Compound	Symmetry	Case	Method	Remark	Result
Ga2Ti2O7	No. 14	CB electrons	HSE06 + SOC	-	peak thermoelectric power factor per relaxation time at room temperature 13 ×10¹⁰ W/(m K² s); peak thermoelectric power factor per relaxation time at 600 K 18 ×10¹⁰ W/(m K² s); peak thermoelectric power factor per relaxation time at 900 K 17 ×10¹⁰ W/(m K² s)
BiSc3S6	No. 11	CB electrons	r2SCAN + SOC	-	peak thermoelectric power factor per relaxation time at room temperature 4.5 ×10¹⁰ W/(m K² s); peak thermoelectric power factor per relaxation time at 600 K 7.5 ×10¹⁰ W/(m K² s); peak thermoelectric power factor per relaxation time at 900 K 8.1 ×10¹⁰ W/(m K² s)
YZnAsO	No. 129	p-type transport	r2SCAN + SOC	-	peak thermoelectric power factor per relaxation time at room temperature 25 ×10¹⁰ W/(m K² s); peak thermoelectric power factor per relaxation time at 600 K 61 ×10¹⁰ W/(m K² s); peak thermoelectric power factor per relaxation time at 900 K 91 ×10¹⁰ W/(m K² s)
orthorhombic CdP2	-	p-type transport	HSE06 + SOC	-	peak thermoelectric power factor per relaxation time at room temperature for a thermopower magnitude of 100 μV/K or more 13 ×10¹⁰ W/(m K² s)
Au2P3	No. 12	p-type transport	r2SCAN + SOC	The undoped crystal's own electrons and holes change the coefficient by 10 μV/K or more up to 10²⁰ per cm³ at 300 K, up to 10²⁰ at 600 K and up to 10²⁰ at 900 K, and the second set's often at heavier doping and lower temperature too. Those values hang on the overlap, and on giving electrons and holes the same relaxation time. r2SCAN can close a real gap. HSE06 gives these bands no gap	peak thermoelectric power factor per relaxation time at room temperature 6.4 ×10¹⁰ W/(m K² s); peak thermoelectric power factor per relaxation time at 600 K 17 ×10¹⁰ W/(m K² s); peak thermoelectric power factor per relaxation time at 900 K 26 ×10¹⁰ W/(m K² s)
YTaO4	No. 14	CB electrons	HSE06 + SOC	-	peak thermoelectric power factor per relaxation time at room temperature 9.7 ×10¹⁰ W/(m K² s); peak thermoelectric power factor per relaxation time at 600 K 21 ×10¹⁰ W/(m K² s); peak thermoelectric power factor per relaxation time at 900 K 32 ×10¹⁰ W/(m K² s)
Ho2O2(CN2)	No. 164	p-type transport	r2SCAN + SOC	-	peak thermoelectric power factor per relaxation time at room temperature 17 ×10¹⁰ W/(m K² s); peak thermoelectric power factor per relaxation time at 600 K 37 ×10¹⁰ W/(m K² s); peak thermoelectric power factor per relaxation time at 900 K 52 ×10¹⁰ W/(m K² s)
CdGa4Sb4Se	No. 160	CB electrons	HSE06 + SOC	-	peak thermoelectric power factor per relaxation time at room temperature for a thermopower magnitude of 100 μV/K or more 0.82 ×10¹⁰ W/(m K² s); peak thermoelectric power factor per relaxation time at 600 K for a thermopower magnitude of 100 μV/K or more 29 ×10¹⁰ W/(m K² s)